First-principles data

HISS run on NbWMoC3 (Amm2) finished: unit cell volume (Z = 2) = 125.7 Å³, volume per atom = 10.48 Å³
PBEsol run on CrRu3 (Pmm2) finished: conventional cell volume = 51.50 Å³, number of formula units Z = 1
r²SCAN+rVV10 run on CsGaP (Immm) finished: volume of the unit cell = 385.1 Å³, number of atoms in the cell = 12
r²SCAN run on BC6N (R3m) finished: unit cell volume (hexagonal axes, Z = 3) = 137.5 Å³
PBEsol run on Hf2ZrTiO8 (R3m) finished: cell volume V (hexagonal axes) = 369.7 Å³, number of formula units Z = 3, volume per atom = 10.27 Å³
PET-OMat (a learned potential that was trained on PBE), at its own relaxed structure and not DFT's run on NaI (Fm-3m) finished: cell volume (Z = 4) = 279.5 Å³
PBE+D3(BJ) run on ordered SnS1.5Te0.25Se0.25 (Pm) finished: unit cell volume (12 atoms) = 290.8 Å³, volume per atom = 24.23 Å³
r²SCAN run on SrLaNi4As2P2 (P4/mmm) finished: unit cell volume = 169.2 Å³, number of atoms in the cell = 10, volume per atom = 16.92 Å³
HISS run on Nb11Os (Immm) finished: cell volume V = 417.7 Å³, number of atoms in the cell = 24
SevenNet-0 (machine-learned potential) run on FeB (Pnma) finished: cell volume V = 63.81 Å³, number of formula units Z = 4
r²SCAN run on AlF3 (P2_1/m) finished: cell volume (32 atoms) = 430.1 Å³
r²SCAN run on Er7Ru2Po2 (Imm2) finished: unit cell volume (22 atoms) = 587.0 Å³, volume per atom = 26.68 Å³
PBE run on NaSbSe2 (R-3m) finished: unit-cell volume (hexagonal axes, 12 atoms) = 317.8 Å³
r²SCAN run on HoRu2P2 (I4/mmm) finished: unit-cell volume (10 atoms) = 153.7 Å³, volume per atom = 15.37 Å³
HSE06 run on Ga6As5Sb (Cm) finished: volume of the unit cell (24 atoms) = 579.1 Å³
r²SCAN run on KSr3Ir6O19 (R3) finished: volume of the unit cell (hexagonal axes, Z = 3) = 1211 Å³
r²SCAN+rVV10 run on FeCrF6 (R-3) finished: unit cell volume (hexagonal axes, Z = 3) = 277.2 Å³, volume per atom = 11.55 Å³
PBEsol run on Pd5PbSi (R3m) finished: unit-cell volume (hexagonal axes, 21 atoms) = 351.1 Å³
PBE run on Lu (P6_3/mmc) finished: unit-cell volume = 58.12 Å³, number of atoms in the cell = 2
PBEsol run on PbSnS2 (Amm2) finished: unit cell volume = 192.3 Å³, number of atoms in the cell = 8
r²SCAN+rVV10 run on K3SbSe3 (P2_13) finished: unit-cell volume = 915.3 Å³, number of atoms in the cell = 28
r²SCAN run on RbZnBe3F9 (P-6c2) finished: unit cell volume (Z = 2) = 373.2 Å³
PBEsol run on Fe3Co2Ni (P2/m) finished: unit cell volume (Z = 1) = 65.73 Å³, volume per atom = 10.95 Å³
r²SCAN+rVV10 run on Ta2Te5 (P21/m) finished: cell volume V = 767.8 Å³, number of formula units Z = 4